HfCo3B2 (P6/mmm)
functional: r²SCAN+rVV10
unit cell volume (6 atoms): 59.76 Å³

Li4La4SiGe5 (Cm)
functional: PBEsol
unit-cell volume: 583.3 Å³
number of atoms in the cell: 28

BaCuNiP4 (I-4m2)
functional: r2SCAN
cell volume V (14 atoms): 253.2 Å³

SnO2 (P42/nmc)
functional: SevenNet-0 (machine-learned potential)
volume of the conventional unit cell (6 atoms): 72.02 Å³

Bi12TiO20 (I23)
functional: r²SCAN+D3
volume of the unit cell: 1045 Å³
number of atoms in the cell: 66

MgAl2Te4 (P-42m)
functional: PBEsol
cell volume: 221.4 Å³
number of atoms in the cell: 7
volume per atom: 31.62 Å³

gallium(I) iodide (Cmcm)
functional: r2SCAN
volume of the unit cell: 267.9 Å³
number of atoms in the cell: 8
volume per atom: 33.49 Å³

CrIr3 (P-6m2)
functional: r2SCAN
unit-cell volume: 55.24 Å³
number of atoms in the cell: 4

In (Im-3m)
functional: PBE
cell volume: 54.65 Å³
number of atoms in the cell: 2
volume per atom: 27.32 Å³

HgI2-type zinc(II) chloride
functional: r2SCAN
cell volume: 149.9 Å³
number of atoms in the cell: 6

SiGe3 (P3m1)
functional: GFN1-xTB (tight binding)
conventional cell volume: 189.1 Å³
number of atoms in the cell: 8

MnAu2Sn3 (P3m1)
functional: r2SCAN
unit cell volume (Z = 13): 1908 Å³